First-principles data

gray tin (tin) / DFT-PBEsol / cell volume V: 278.9 Å³ / number of atoms in the cell: 8